{"compound": "SrMgTaPt2", "space_group": "I-4m2", "method": "HSE06", "formation energy from the elements [eV/atom]": -0.61}
{"compound": "SrAg2InAl", "space_group": "Imm2", "method": "r2SCAN", "formation energy from the elements [eV/atom]": -0.29}
{"compound": "In3BNAs3", "space_group": "R3m", "method": "SOGGA", "remark": "doubtful: it includes the strain energy of another functional's geometry", "formation energy from the elements [eV/atom]": 0.63}
{"compound": "Hg3Zn3SeTe5", "space_group": "P3m1", "method": "PBEsol", "formation energy from the elements [eV/atom]": -0.28}
{"compound": "Co3Pt5", "space_group": "P4/mmm", "method": "r2SCAN", "formation energy from the elements [eV/atom]": -0.15}
{"compound": "Pb2SnMg2Se5", "space_group": "I4mm", "method": "HSE06", "remark": "doubtful: it includes the strain energy of another functional's geometry", "formation energy from the elements [eV/atom]": -0.81}
{"compound": "SrCu2S2", "space_group": "P-3m1", "method": "PET-OMAD-S (machine-learned potential)", "formation energy from the elements [eV/atom]": -0.98}
{"compound": "SrCa2PbTeSe3", "space_group": "Pm", "method": "HSE06", "formation energy from the elements [eV/atom]": -1.71}
{"compound": "CrBO4", "space_group": "I-4", "method": "BLYP", "formation energy from the elements [eV/atom]": -2.11}
{"compound": "BxNi1−xAs (x = 0.733)", "space_group": "F-43m", "system": "random substitutional alloy", "method": "r2SCAN", "formation energy from the elements [eV/atom]": 0.01}
{"compound": "SrPb2Se3", "space_group": "P-3m1", "method": "r2SCAN", "formation energy from the elements [eV/atom]": -1.23}
{"compound": "Ba3AgAl", "space_group": "P21/m", "method": "r2SCAN", "formation energy from the elements [eV/atom]": -0.15}
{"compound": "NdCuTe2", "space_group": "P21/c", "method": "r2SCAN+rVV10", "formation energy from the elements [eV/atom]": -1.09}
{"compound": "Sr2RhRuO6", "space_group": "R-3", "method": "r2SCAN", "formation energy from the elements [eV/atom]": -1.98}
{"compound": "LaIr4Sn3Sb9", "space_group": "R3", "method": "r2SCAN+rVV10", "formation energy from the elements [eV/atom]": -0.51}
{"compound": "Li2CoSnS4", "space_group": "I-42m", "method": "PBEsol", "formation energy from the elements [eV/atom]": -0.71}
{"compound": "Cu3SbTe4", "space_group": "I-42m", "method": "r2SCAN+D3(BJ)", "formation energy from the elements [eV/atom]": -0.05}
{"compound": "Mg4NiRhPt2Sb4", "space_group": "I222", "method": "HSE06", "remark": "doubtful: it includes the strain energy of another functional's geometry", "formation energy from the elements [eV/atom]": -0.59}
{"compound": "Y6SnTe2Se3", "space_group": "C2/m", "method": "r2SCAN+rVV10", "formation energy from the elements [eV/atom]": -1.72}
{"compound": "Sr2RhGa6", "space_group": "P-3m1", "method": "r2SCAN", "formation energy from the elements [eV/atom]": -0.49}
{"compound": "LaH2I", "space_group": "R-3m", "method": "rVV10", "formation energy from the elements [eV/atom]": -1.12}
{"compound": "MnFe2Rh3", "space_group": "P4/mmm", "method": "r2SCAN", "formation energy from the elements [eV/atom]": -0.33}
{"compound": "Hf2TiB2", "space_group": "Immm", "method": "r2SCAN", "formation energy from the elements [eV/atom]": -0.60}
{"compound": "TlVSbCl6", "space_group": "P312", "method": "r2SCAN+U+rVV10", "formation energy from the elements [eV/atom]": -1.21}